Computed values

Within DFT-PBE, In3GaAl2N6 in Cm is found to have a cell volume V (24 atoms) of 321.2 Å³ and a volume per atom of 13.38 Å³.
KAgBi2S4 in Cmc21 was studied in r²SCAN+D3, where its unit cell volume equals 825.3 Å³, its number of formula units Z equals 4 and its volume per atom equals 25.79 Å³.
VMo2Mn6Si3 in C2/m was studied in SevenNet-l3i5 (machine-learned potential), where its unit cell volume (Z = 2) equals 286.9 Å³.
Within GFN1-xTB (tight binding), B6AlP7 in R3m is found to have a conventional cell volume (hexagonal axes, Z = 3) of 554.1 Å³.
Within DFT-r2SCAN, LiTiNO in P-6m2 is found to have a unit cell volume (Z = 1) of 40.06 Å³ and a volume per atom of 10.02 Å³.
Mo2TaWN2 in P4mm was studied in revPBE, where its unit cell volume (Z = 1) equals 74.33 Å³ and its volume per atom equals 12.39 Å³.
antiperovskite Y3AlC was studied in PET-OMat-S (machine-learned potential), where its conventional cell volume equals 116.3 Å³, its number of atoms in the cell equals 5 and its volume per atom equals 23.25 Å³.
Lu15MgTi7VO40 in P1 was studied in r²SCANh, where its unit cell volume equals 883.8 Å³, its number of atoms in the cell equals 64 and its volume per atom equals 13.81 Å³.
Within DFT-r2SCAN, MnCuP in P-62m is found to have a conventional cell volume (Z = 3) of 121.6 Å³.
Within r²SCAN+rVV10, ZnMoO4 in P2/c is found to have a unit cell volume (Z = 2) of 129.3 Å³.
Within DFT-r2SCAN, TiTaMo in C2/m is found to have a conventional cell volume of 200.4 Å³ and a number of atoms in the cell of 12.
V2B3 in Cmcm was studied in DFT-r2SCAN, where its volume of the unit cell (20 atoms) equals 164.6 Å³.